{"compound": "Pb2CdS3", "space_group": "P-3m1", "system": "temperature: 600", "method": "self-consistent phonons (a learned potential corrected by r²SCAN, on DFT's structure as the potential relaxed it when warm)", "minimum static SCPH frequency in the supercell at 600 K with a machine-learned potential corrected to r2SCAN [cm-1]": 25, "lowest cell-doubling ω_static (SCPH, 600 K, r2SCAN-corrected MLP) [cm-1]": 25, "lowest static optical phonon frequency at Γ (SCPH, r²SCAN-corrected potential, 600 K) [cm-1]": 42, "SCPH anharmonicity parameter σ at T = 600 K with an interatomic potential corrected to the r2SCAN level": 0.48, "F_vib(600 K, SCPH, r2SCAN-corrected MLIP) [meV/atom]": -214.8, "SCPH vibrational entropy S_vib at 600 K (r2SCAN-corrected potential) [J/(mol K)]": 355.2}